DFT results

With PET-OMAD-S (machine-learned potential), we obtain for Ti2NbIr9 (P-3m1) a volume of the conventional unit cell (Z = 1) of 170.9 Å³.

With HSE06, we obtain for KHS (P1) a cell volume of 131.6 Å³, a number of atoms in the cell of 6 and a volume per atom of 21.93 Å³.

With r2SCAN, we obtain for La6PdIn2 (P-62m) a cell volume V of 287.1 Å³ and a number of atoms in the cell of 9.

With PW91, we obtain for TiHfSi4 (F222) a cell volume of 369.8 Å³ and a number of atoms in the cell of 24.

With r2SCAN, we obtain for Mg8Zn3Ga2 (Cmmm) a volume of the unit cell of 537.7 Å³ and a number of atoms in the cell of 26.

Calculations on Ba2Ru2AsPF2 (Imma) with vdW-DF3-opt2 yield a unit cell volume (Z = 4) of 639.0 Å³.

Calculations on Ca2In2Ga (C2/m) with r2SCAN yield a unit-cell volume of 536.2 Å³, a number of atoms in the cell of 20 and a volume per atom of 26.81 Å³.

With r2SCAN+rVV10, we obtain for Ag2CrTe4 (Imma) a cell volume V (Z = 4) of 769.2 Å³.